{"formula": "Sc₂Cu₂Ge₄O₁₃", "sg": "P2₁/m, no. 11", "xc": "r2SCAN+U", "unit cell volume [Å³]": 525.8, "number of formula units Z": 2}
{"formula": "h-Al₂Ti", "xc": "PET-OMAD-S (machine-learned potential)", "unit cell volume [Å³]": 186.6, "number of formula units Z": 4}
{"formula": "CaPN", "sg": "P21/m", "xc": "HSE06", "unit cell volume [Å³]": 99.31, "number of atoms in the cell": 6}
{"formula": "NbTiGeSi3", "sg": "C2", "xc": "r2SCAN+D3(BJ)", "unit cell volume (Z = 2) [Å³]": 173.3}